First-principles data

AsPO₅ (space group P2₁2₁2₁, #19), at 600 kelvin
functional: r2SCAN
κ_ph: 4.4 W/(m·K)
isotopically pure lattice thermal conductivity: 4.4 W/(m·K)
lattice thermal conductivity at a grain size of 100 nm: 3.5 W/(m·K)
thermal diffusivity of the lattice: 1.4 mm²/s
C_V/V: 3.14 MJ/(m³ K)
anharmonic phonon linewidth as a percentage of phonon frequency (weighted by heat capacity): 2.2

Ru₅VTa₂ (space group Pbam, #55), (100) surface, film thickness 10.7 Å
functional: BEEF-vdW
remark: doubtful: it includes the strain energy of another functional's geometry
E_surf: 2.95 J/m²

SnSr₂Te₃Se (space group Ama2, #40)
functional: PBEsol
remark: doubtful
hole conductivity effective mass (directional harmonic mean): 0.428 m_0

Cr₃Ca₃N₅ (space group P-1, #2), at 600 kelvin
functional: r2SCAN
cubic anharmonic force as a percentage of the harmonic force at classical thermal displacements: 25
100 × τ_4ph⁻¹/τ_total⁻¹ for heat-carrying modes: 14
percentage contribution of tunneling to thermal conductivity: 39